With r2SCAN+SOC, we obtain for SrMnRhP<sub>2</sub> (space group I-4m2) a magnetic anisotropy constant K of 0.49 MJ/m³ and a magnetic anisotropy energy (MAE) of 0.28 meV per magnetic atom.

Calculations on Mn<sub>3</sub>IrTe<sub>8</sub> (space group R-3m) with r2SCAN+SOC yield a magnetic anisotropy constant K of 1.44 MJ/m³, a magnetic anisotropy energy (MAE) of 0.96 meV per magnetic atom, an anisotropy field B<sub>a</sub> of 11 T, a magnetic hardness parameter κ of 4.23, a BH_max limit of 20 kJ/m³ and a magnetic polarization J (spin only) of 0.32 T.

With r2SCAN+SOC, we obtain for Mn<sub>2</sub>AuGe<sub>2</sub> (space group Pmma) a magnetic anisotropy constant K of 0.66 MJ/m³, a magnetic anisotropy energy (MAE) of 0.17 meV per magnetic atom, an anisotropy field B<sub>a</sub> of 3.8 T, a magnetic hardness parameter κ of 2.05, a BH_max limit of 39 kJ/m³ and a magnetic polarization J (spin only) of 0.44 T.

With r2SCAN+SOC, we obtain for CoNi<sub>3</sub>Pd (space group P2<sub>1</sub>/m) a magnetic anisotropy constant K of 0.57 MJ/m³, a magnetic anisotropy energy (MAE) of 0.051 meV per magnetic atom, an anisotropy field B<sub>a</sub> of 1.6 T, a magnetic hardness parameter κ of 0.94, a BH_max limit of 161 kJ/m³ and a magnetic polarization J (spin only) of 0.90 T.

With r2SCAN+SOC, we obtain for monoclinic CuMnO<sub>2</sub> a magnetic anisotropy constant K of 2.03 MJ/m³ and a magnetic anisotropy energy (MAE) of 0.59 meV per magnetic atom.

Calculations on CrPd<sub>6</sub>Al (space group Cmmm) with r2SCAN+SOC yield a magnetic anisotropy constant K of 0.17 MJ/m³ and a magnetic anisotropy energy (MAE) of 0.12 meV per magnetic atom.

Calculations on Sc<sub>3</sub>Co<sub>8</sub>Ga (space group R3m) with r2SCAN+SOC yield a magnetic anisotropy constant K of 0.35 MJ/m³, a magnetic anisotropy energy (MAE) of 0.043 meV per magnetic atom, an anisotropy field B<sub>a</sub> of 1.1 T, a magnetic hardness parameter κ of 0.83, a BH_max limit of 126 kJ/m³ and a magnetic polarization J (spin only) of 0.79 T.

With r2SCAN+SOC, we obtain for RuPd12Pt3 (space group P4/mmm) a magnetic anisotropy constant K of -0.34 MJ/m³, a magnetic anisotropy energy (MAE) of -0.52 meV per magnetic atom and a magnetic polarization J (spin only) of 0.35 T.

With r2SCAN+SOC, we obtain for Ba2MnSbO6 (space group I4/mmm) a magnetic anisotropy constant K of 0.76 MJ/m³, a magnetic anisotropy energy (MAE) of 0.64 meV per magnetic atom, an anisotropy field B<sub>a</sub> of 5.5 T, a magnetic hardness parameter κ of 2.82, a BH_max limit of 24 kJ/m³ and a magnetic polarization J (spin only) of 0.35 T.

Calculations on Ti<sub>3</sub>V (space group Fm-3m) with r2SCAN+SOC yield a magnetic anisotropy constant K of 0.0001 MJ/m³ and a magnetic anisotropy energy (MAE) of 0.00 meV per magnetic atom.